First-principles data

Q: What does DFT-r2SCAN give for Cs2I4O11 [P6_3] (remark: has imaginary modes)?
A: The optical permittivity ε_opt is 3.59, the real part of the refractive index is 1.90, the optical anisotropy Δn is 0.117, the normal-incidence reflectivity from ε_∞ is 0.096, the clamped-ion polarisability is 35.5 Å³ per formula unit and the highest longitudinal-optic (LO) polar mode frequency is 848 1/cm.

Q: What does DFT-r2SCAN give for CuGa2AsS2 [I-4m2]?
A: The optical permittivity ε_opt is 9.41, the ionic permittivity is 2.71, the real part of the refractive index is 3.07, the optical anisotropy Δn is 0.008, the normal-incidence reflectivity from ε_∞ is 0.258 and the clamped-ion polarisability is 21.1 Å³ per formula unit.

Q: What does DFT-HSE06 give for B2Ca3S6 [C2/c]?
A: The optical permittivity ε_opt is 4.47, the real part of the refractive index is 2.11, the optical anisotropy Δn is 0.203, the normal-incidence reflectivity from ε_∞ is 0.128 and the clamped-ion polarisability is 29.2 Å³ per formula unit.

Task: estimate the DFT-HSE06 result for BaRu2O6 [P-31m].
Answer: optical permittivity ε_opt 6.19, real part of the refractive index 2.49, optical anisotropy Δn 0.909, normal-incidence reflectivity from ε_∞ 0.182 and clamped-ion polarisability 20.3 Å³ per formula unit

Task: estimate the r2SCANh result for O4PoTi [Pnna].
Answer: optical permittivity ε_opt 6.22, min. optical phonon freq. (Γ point) 37 1/cm and highest zone-centre phonon wavenumber with the longitudinal-optical (LO) correction 785 1/cm

Q: What does DFT-HSE06 give for Dy3WO6(BO3) [P63]?
A: The optical permittivity ε_opt is 3.92, the real part of the refractive index is 1.98, the optical anisotropy Δn is 0.024, the normal-incidence reflectivity from ε_∞ is 0.108 and the clamped-ion polarisability is 19.4 Å³ per formula unit.

Task: estimate the DFT-r2SCAN result for BiNbO4 [Cmc2_1] (remark: has imaginary modes).
Answer: optical permittivity ε_opt 5.90, real part of the refractive index 2.43, optical anisotropy Δn 0.153, normal-incidence reflectivity from ε_∞ 0.174, clamped-ion polarisability 12.4 Å³ per formula unit and highest longitudinal-optic (LO) polar mode frequency 939 1/cm

Task: estimate the DFT-HSE06 result for AlO3Sc perovskite [Pnma].
Answer: optical permittivity ε_opt 3.87, min. optical phonon freq. (Γ point) 147 1/cm and highest zone-centre phonon wavenumber with the longitudinal-optical (LO) correction 825 1/cm

Task: estimate the DFT-HSE06 result for AgF12Nb2 [P-1].
Answer: optical permittivity ε_opt 2.44, real part of the refractive index 1.56, optical anisotropy Δn 0.086, normal-incidence reflectivity from ε_∞ 0.048 and clamped-ion polarisability 16.2 Å³ per formula unit

Task: estimate the DFT-HSE06 result for MgCd2Se2S [Cmc21].
Answer: optical permittivity ε_opt 5.07, real part of the refractive index 2.25, optical anisotropy Δn 0.018, normal-incidence reflectivity from ε_∞ 0.148 and clamped-ion polarisability 21.7 Å³ per formula unit

Q: What does DFT-r2SCAN give for Al2La3O9Sc [P-3c1]?
A: The optical permittivity ε_opt is 4.52, the min. optical phonon freq. (Γ point) is 13 1/cm, the highest zone-centre phonon wavenumber with the longitudinal-optical (LO) correction is 758 1/cm and the average frequency of the IR-active modes is 165 1/cm.

Q: What does DFT-HSE06 give for KS2Sb [C2/c]?
A: The optical permittivity ε_opt is 5.13, the real part of the refractive index is 2.27, the optical anisotropy Δn is 0.692, the normal-incidence reflectivity from ε_∞ is 0.150 and the clamped-ion polarisability is 15.9 Å³ per formula unit.

Q: What does r2SCAN and r2SCAN+rVV10 give for GeS2Se2Sr2 [Ama2]?
A: The optical permittivity ε_opt is 5.16, the ionic permittivity is 5.43, the real part of the refractive index is 2.27, the optical anisotropy Δn is 0.114, the normal-incidence reflectivity from ε_∞ is 0.151 and the clamped-ion polarisability is 25.9 Å³ per formula unit.

Task: estimate the r2SCAN and r2SCAN+rVV10 result for CdHgTe2 [Pmn2_1].
Answer: optical permittivity ε_opt 10.1, ionic permittivity 4.79, real part of the refractive index 3.18, optical anisotropy Δn 0.061, normal-incidence reflectivity from ε_∞ 0.272 and clamped-ion polarisability 24.9 Å³ per formula unit

Q: What does DFT-HSE06 give for Ba2FeRuO6 [Fm-3m]?
A: The optical permittivity ε_opt is 6.63, the real part of the refractive index is 2.57, the optical anisotropy Δn is 0.000, the normal-incidence reflectivity from ε_∞ is 0.194 and the clamped-ion polarisability is 20.1 Å³ per formula unit.

Task: estimate the r2SCAN and r2SCAN+rVV10 result for I3IrTe6 [R-3c].
Answer: optical permittivity ε_opt 12.4, ionic permittivity 12.1, real part of the refractive index 3.51, optical anisotropy Δn 0.972, normal-incidence reflectivity from ε_∞ 0.310 and clamped-ion polarisability 65.0 Å³ per formula unit

Task: estimate the DFT-HSE06 result for Br2CY2 [R-3m].
Answer: optical permittivity ε_opt 6.18, real part of the refractive index 2.49, optical anisotropy Δn 0.554, normal-incidence reflectivity from ε_∞ 0.182 and clamped-ion polarisability 17.9 Å³ per formula unit

Q: What does DFT-r2SCAN give for Ag2AlBS4 [I-4]?
A: The optical permittivity ε_opt is 6.06, the ionic permittivity is 2.41, the real part of the refractive index is 2.46, the optical anisotropy Δn is 0.098, the normal-incidence reflectivity from ε_∞ is 0.178 and the clamped-ion polarisability is 22.3 Å³ per formula unit.

Q: What does DFT-HSE06 give for AlGaSb2 [P-4m2]?
A: The optical permittivity ε_opt is 11.7, the real part of the refractive index is 3.42, the optical anisotropy Δn is 0.000, the normal-incidence reflectivity from ε_∞ is 0.299 and the clamped-ion polarisability is 21.5 Å³ per formula unit.